DFT results

VCoNiZn (F-43m, no. 216); r²SCAN; ε1 at 633 nm 5.8; imaginary relative permittivity (2nk) at 633 nm 33